r2SCAN predicts that TbNiSi2 [Cmcm] has a volume-specific absorption cross-section σ_abs/V of a small sphere in H₂O (400–700 nm) of 15 μm²/μm³ and a volume-specific absorption cross-section σ_abs/V of a small sphere in H₂O (700–1350 nm) of 7.5 μm²/μm³. HSE06 predicts that KLi3Fe(C2O4)3 [C2/c] has a calculated electronic band gap of 2.77 eV. r2SCAN predicts that calcium disulfide [I4/mcm] has a linear pressure coefficient of E_g of -9.7 meV/GPa, a calculated V(dE_g/dV) of 0.58 eV, a calculated V(∂E_g^dir/∂V) of 0.56 eV and a bulk modulus of 59.6 GPa. r2SCAN predicts that Ca5PtAg2 [Pbam] has a real dielectric function ε_1(633 nm) of -9.9 and an ε_2 at 633 nm of 8.4. r2SCAN+rVV10 predicts that Cs2LiAuCl6 [I4/mmm] has a m* of holes parallel to the (001) plane of 4.4 m_0 and a hole effective mass along [001] of 1.7 m_0. r2SCAN gives TaFeNiIr [Pmmm] a magnetization of 0.41 T and a P(E_F) of -69 %. PBEsol gives Y3RhZn2 [P4/mmm] a near-Fermi-level density of states (DOS, window half-width ≈ 0.2 eV) of 0.736 states/eV per atom. PBEsol predicts that Y2NiZnSi2 [Pmm2] (at 2.5 GPa) (remark: doubtful: it relaxed to a cell whose proportions differ from the given one's by over 8%) has a near-Fermi-level density of states (DOS, window half-width ≈ 0.2 eV) of 0.609 states/eV per atom. r2SCAN+rVV10 and PBEsol+U gives MnSbS2Cl [Pnma] a static k value of 27.3. r2SCAN predicts that crystalline VN on amorphous HfSiO4 (remark: a learned potential made the glass) has a separated-electrode WF of 3.431 eV and an unrelaxed work of adhesion of 1.027 J m-2. r2SCAN predicts that MoFeGe [F-43m] (temp. 600 K) has a frequency below which phonons contribute 50% of κ_L of 130 cm-1 and a frequency below which phonons contribute 90% of κ_L of 224 cm-1. r2SCAN predicts that Sc2FeCo2 [Immm] has a Sc 3d PDOS at E_F (states/eV/Sc atom) of 0.61, a Fe 3d PDOS at E_F (states/eV/Fe atom) of 0.45 and a Co 3d PDOS at E_F (states/eV/Co atom) of 0.50. r2SCAN predicts that K2Zn3RuF12 [R-3m] has a magnetic moment per atom of 0.11 μB per atom. r2SCAN with HSE06 band edges gives CuGa2 on InP(001) (remark: this method failed its lab check) a Schottky barrier height for electrons of 0.40 eV and a Schottky barrier height for holes of 0.94 eV. r2SCAN with HSE06 band edges gives a vacant oxygen site (Vac_O) in ordered Hf0.5Zr0.5O2 [Cmmm] (4j site at (0, 0.19, 0.5), most favorable growth conditions for the defect) (remark: further charges may be stable) an E_form (E_F at midgap) of -0.42 eV. r2SCAN gives LaIrAl4 [Pmma] (remark: metallic, and in good metals electrons carry most of the heat) a bulk-to-shear modulus ratio of 1.58, a compressional wave velocity of 5.39 km/s, a v_t of 3.16 km/s, a mean sound speed of 3.51 km/s, a θ_Debye of 390 K and a κ_L,min of 0.91 W/mK.